Calculated properties

With r²SCAN, we obtain for trinickel aluminide in Pmmn, no. 59 a unit-cell volume (Z = 2) of 87.89 Å³.
With SevenNet-0 (machine-learned potential), we obtain for CrVO4-type PVO4 in Cmcm, no. 63 (remark: not the ground state) a unit-cell volume (24 atoms) of 271.3 Å³ and a volume per atom of 11.31 Å³.
Calculations on Rb2SiH6 in Fm-3m, no. 225 with r²SCAN yield a unit-cell volume (36 atoms) of 533.9 Å³.
Calculations on Ni2AgGe in P4/mmm, no. 123 with MACE-MPA-0 (machine-learned potential) yield a unit-cell volume of 53.30 Å³ and a number of formula units Z of 1.